| Formula | Space group | Method | Result |
|---|---|---|---|
| Cs2Ag2ZrTe4 | C222 | r2SCAN+rVV10 and r2SCAN | 44 component of the elastic stiffness tensor in Voigt notation 14.0 GPa; 55 component of the elastic stiffness tensor in Voigt notation 11.3 GPa; 66 component of the elastic stiffness tensor in Voigt notation 13.9 GPa |
| Y2Pt4ZnSi3 | P-4m2, No. 115 | r²SCAN | 11 component of the elastic stiffness tensor in Voigt notation 226 GPa; 12 component of the elastic stiffness tensor in Voigt notation 95.9 GPa; 13 component of the elastic stiffness tensor in Voigt notation 145 GPa; 33 component of the elastic stiffness tensor in Voigt notation 227 GPa; 44 component of the elastic stiffness tensor in Voigt notation 59.2 GPa; 66 component of the elastic stiffness tensor in Voigt notation 7.5 GPa |
| VFeCo4Ga2 | R-3m, No. 166 | r²SCAN | 11 component of the elastic stiffness tensor in Voigt notation 363 GPa; 12 component of the elastic stiffness tensor in Voigt notation 123 GPa; 13 component of the elastic stiffness tensor in Voigt notation 97.2 GPa; 33 component of the elastic stiffness tensor in Voigt notation 402 GPa; 44 component of the elastic stiffness tensor in Voigt notation 85.6 GPa; 14 component of the elastic stiffness tensor in Voigt notation -40.7 GPa |
| SnBiAs2 | R-3m | r2SCAN+rVV10 | 11 component of the elastic stiffness tensor in Voigt notation 116 GPa; 12 component of the elastic stiffness tensor in Voigt notation 42.5 GPa; 13 component of the elastic stiffness tensor in Voigt notation 57.0 GPa; 33 component of the elastic stiffness tensor in Voigt notation 108 GPa; 44 component of the elastic stiffness tensor in Voigt notation 52.4 GPa; 14 component of the elastic stiffness tensor in Voigt notation 20.0 GPa |
| CaPuO2I | P21/m | r²SCAN | 46 component of the elastic stiffness tensor in Voigt notation -13.0 GPa |
| BiScS3 | P2_1/m, No. 11 | r2SCAN+rVV10 | 46 component of the elastic stiffness tensor in Voigt notation 1.0 GPa |
| Sr2SiN2 | Cmce, No. 64 | r²SCAN | 11 component of the elastic stiffness tensor in Voigt notation 115 GPa; 12 component of the elastic stiffness tensor in Voigt notation 44.6 GPa; 13 component of the elastic stiffness tensor in Voigt notation 24.2 GPa; 22 component of the elastic stiffness tensor in Voigt notation 153 GPa; 23 component of the elastic stiffness tensor in Voigt notation 53.2 GPa; 33 component of the elastic stiffness tensor in Voigt notation 134 GPa |
| Y3PSe2 | Immm, No. 71 | r²SCAN | 44 component of the elastic stiffness tensor in Voigt notation 37.2 GPa; 55 component of the elastic stiffness tensor in Voigt notation 82.9 GPa; 66 component of the elastic stiffness tensor in Voigt notation 36.3 GPa |
| CaCoRuB2 | I-4m2, No. 119 | r²SCAN | 11 component of the elastic stiffness tensor in Voigt notation 198 GPa; 12 component of the elastic stiffness tensor in Voigt notation 43.6 GPa; 13 component of the elastic stiffness tensor in Voigt notation 49.5 GPa; 33 component of the elastic stiffness tensor in Voigt notation 133 GPa; 44 component of the elastic stiffness tensor in Voigt notation 28.2 GPa; 66 component of the elastic stiffness tensor in Voigt notation 127 GPa |
| CaY2Cu2AgIn3 | Amm2 | r²SCAN | 11 component of the elastic stiffness tensor in Voigt notation 85.4 GPa; 12 component of the elastic stiffness tensor in Voigt notation 61.3 GPa; 13 component of the elastic stiffness tensor in Voigt notation 58.6 GPa; 22 component of the elastic stiffness tensor in Voigt notation 120 GPa; 23 component of the elastic stiffness tensor in Voigt notation 39.2 GPa; 33 component of the elastic stiffness tensor in Voigt notation 119 GPa |
| CaCrO(PO4) | C2/c, No. 15 | r2SCAN+U | 44 component of the elastic stiffness tensor in Voigt notation 37.6 GPa; 55 component of the elastic stiffness tensor in Voigt notation 83.0 GPa; 66 component of the elastic stiffness tensor in Voigt notation 52.1 GPa; 15 component of the elastic stiffness tensor in Voigt notation 33.8 GPa; 25 component of the elastic stiffness tensor in Voigt notation -1.6 GPa; 35 component of the elastic stiffness tensor in Voigt notation -26.3 GPa |
| LiFeSiO4 | Pc | r2SCAN+U and HSE06 | 44 component of the elastic stiffness tensor in Voigt notation 16.5 GPa; 55 component of the elastic stiffness tensor in Voigt notation 32.5 GPa; 66 component of the elastic stiffness tensor in Voigt notation 18.3 GPa; 15 component of the elastic stiffness tensor in Voigt notation -0.8 GPa; 25 component of the elastic stiffness tensor in Voigt notation -1.8 GPa; 35 component of the elastic stiffness tensor in Voigt notation 5.8 GPa |
| CaYAgS3 | C2/m | r²SCAN | 11 component of the elastic stiffness tensor in Voigt notation 107 GPa; 12 component of the elastic stiffness tensor in Voigt notation 33.7 GPa; 13 component of the elastic stiffness tensor in Voigt notation 51.5 GPa; 22 component of the elastic stiffness tensor in Voigt notation 123 GPa; 23 component of the elastic stiffness tensor in Voigt notation 41.6 GPa; 33 component of the elastic stiffness tensor in Voigt notation 109 GPa |
| Sr6MgAg | I4/mmm | r²SCAN | 11 component of the elastic stiffness tensor in Voigt notation 24.7 GPa; 12 component of the elastic stiffness tensor in Voigt notation 10.9 GPa; 13 component of the elastic stiffness tensor in Voigt notation 11.2 GPa; 33 component of the elastic stiffness tensor in Voigt notation 25.9 GPa; 44 component of the elastic stiffness tensor in Voigt notation 11.1 GPa; 66 component of the elastic stiffness tensor in Voigt notation 12.7 GPa |
| YBiNi2O6 | R3, No. 146 | r2SCAN+U | 15 component of the elastic stiffness tensor in Voigt notation -5.6 GPa |
| Ru | P63/mmc | r²SCAN | 11 component of the elastic stiffness tensor in Voigt notation 618 GPa; 12 component of the elastic stiffness tensor in Voigt notation 202 GPa; 13 component of the elastic stiffness tensor in Voigt notation 180 GPa; 33 component of the elastic stiffness tensor in Voigt notation 666 GPa; 44 component of the elastic stiffness tensor in Voigt notation 177 GPa |
| Pt5GaP | P4/mmm | r²SCAN | 11 component of the elastic stiffness tensor in Voigt notation 314 GPa; 12 component of the elastic stiffness tensor in Voigt notation 234 GPa; 13 component of the elastic stiffness tensor in Voigt notation 170 GPa; 33 component of the elastic stiffness tensor in Voigt notation 355 GPa; 44 component of the elastic stiffness tensor in Voigt notation 64.3 GPa; 66 component of the elastic stiffness tensor in Voigt notation 136 GPa |
| Ba2CaYCo8O14 | P1 | r2SCAN+U | 11 component of the elastic stiffness tensor in Voigt notation 153 GPa; 12 component of the elastic stiffness tensor in Voigt notation 94.6 GPa; 13 component of the elastic stiffness tensor in Voigt notation 79.8 GPa; 22 component of the elastic stiffness tensor in Voigt notation 180 GPa; 23 component of the elastic stiffness tensor in Voigt notation 90.3 GPa; 33 component of the elastic stiffness tensor in Voigt notation 169 GPa |
| Ba4RuCuZn2 | P-6m2, No. 187 | r2SCAN+rVV10 | 11 component of the elastic stiffness tensor in Voigt notation 43.6 GPa; 12 component of the elastic stiffness tensor in Voigt notation 26.4 GPa; 13 component of the elastic stiffness tensor in Voigt notation 7.9 GPa; 33 component of the elastic stiffness tensor in Voigt notation 23.0 GPa; 44 component of the elastic stiffness tensor in Voigt notation 2.3 GPa |
| dicobalt silicide (Co2Si) | Pnma, No. 62 | r²SCAN | 11 component of the elastic stiffness tensor in Voigt notation 354 GPa; 12 component of the elastic stiffness tensor in Voigt notation 142 GPa; 13 component of the elastic stiffness tensor in Voigt notation 145 GPa; 22 component of the elastic stiffness tensor in Voigt notation 426 GPa; 23 component of the elastic stiffness tensor in Voigt notation 193 GPa; 33 component of the elastic stiffness tensor in Voigt notation 410 GPa |
| LaRh5P2 | Immm, No. 71 | r²SCAN | 11 component of the elastic stiffness tensor in Voigt notation 258 GPa; 12 component of the elastic stiffness tensor in Voigt notation 130 GPa; 13 component of the elastic stiffness tensor in Voigt notation 129 GPa; 22 component of the elastic stiffness tensor in Voigt notation 373 GPa; 23 component of the elastic stiffness tensor in Voigt notation 158 GPa; 33 component of the elastic stiffness tensor in Voigt notation 274 GPa |
| La4PSe2S | P2/m, No. 10 | r2SCAN+rVV10 | 46 component of the elastic stiffness tensor in Voigt notation 27.1 GPa |
| FeCo3Al4 | P4/mmm, No. 123 | r²SCAN | 11 component of the elastic stiffness tensor in Voigt notation 329 GPa; 12 component of the elastic stiffness tensor in Voigt notation 81.4 GPa; 13 component of the elastic stiffness tensor in Voigt notation 105 GPa; 33 component of the elastic stiffness tensor in Voigt notation 234 GPa; 44 component of the elastic stiffness tensor in Voigt notation 134 GPa; 66 component of the elastic stiffness tensor in Voigt notation 144 GPa |
| Ca2Ni4IrGe3 | P-4m2, No. 115 | r²SCAN | 11 component of the elastic stiffness tensor in Voigt notation 170 GPa; 12 component of the elastic stiffness tensor in Voigt notation 68.7 GPa; 13 component of the elastic stiffness tensor in Voigt notation 113 GPa; 33 component of the elastic stiffness tensor in Voigt notation 173 GPa; 44 component of the elastic stiffness tensor in Voigt notation 45.6 GPa; 66 component of the elastic stiffness tensor in Voigt notation 30.7 GPa |